Computed values

- sodium niobium phosphide (Na7NbP4) (Pmn2_1): HSE06 theoretical bandgap 1.90 eV
- SbAs3Se6 (P2_1/m): HSE06 + SOC ratio of electrical conductivity to relaxation time at 600 K without doping 0.0013 ×10¹⁸ per Ω m s, ratio of electrical conductivity to relaxation time at 900 K without doping 0.041 ×10¹⁸ per Ω m s
- WKO2F3 (Imma): r²SCAN convex hull distance ΔE_hull 18 meV/atom, atomisation energy per atom 5.22 eV per atom, theoretical density 4.56 g cm⁻³, formation energy E_f calculated with spin–orbit coupling (SOC) -2.763 eV per atom
- intermetallic Cr2RhAu5 (I4/mmm): PBEsol wavenumber of the lowest-lying optical phonon at the Brillouin zone centre (negative if imaginary) 60.44 cm^-1
- GdMoO4Cl (C2/m): r²SCAN largest phonon frequency in the Brillouin zone 993 cm^-1, highest zone-centre LO frequency 990 cm^-1, centroid of the phonon DOS 327 cm^-1, Θ_D from the first moment of the phonon DOS 627 K, maximum phonon gap 342 cm^-1, ZPVE 60.8 meV/atom
- Nb2PtN (Cmcm): r²SCAN mean net atomic charge of Nb from Bader analysis 1.43 e, mean net atomic charge of Pt from Bader analysis -1.14 e, mean net atomic charge of N from Bader analysis -1.73 e
- stannite InZn2CuSe4, 300 K: r²SCAN third-order anharmonic force in classically sampled thermal configurations as a percent of the harmonic force 22, four-phonon share of heat-carrying phonon scattering in per cent 15, Wigner coherence term as a percentage of total κ_L 2
- intermetallic ZrTa5Pt2 (P-4m2), lattice fixed to that of TiTa5Pt2: LAK density of states within about 0.2 eV of the Fermi energy 0.665 states/eV per atom